Simulation summary

NiAs-type vanadium phosphide (VP); PET-OMAD-S (machine-learned potential); S(298.15 K): 38.34 J/(mol K)
Nd(OH)<sub>3</sub>·2H<sub>2</sub>O (No. 62); a learned potential, harmonic, on a structure that the potential relaxed and DFT didn't; upper-to-lower edge frequency ratio of the lowest phonon band gap (machine-learning potential, 1 if no gap): 1.2; zero-point energy from a machine-learned potential: 195.3 meV per atom; vibrational contribution to the entropy at T = 298 K (ML potential): 177 J/(mol K)
Yb2RhCu3 (R-3m); PBEsol, quasi-harmonic to first order, at constant pressure; constant-pressure heat capacity at 300 K calculated with PBEsol: 151.8 J/(mol K)
BeCN2 (I-4m2); PBEsol, quasi-harmonic to first order, at constant pressure; constant-pressure heat capacity at 300 K calculated with PBEsol: 54.8 J/(mol K)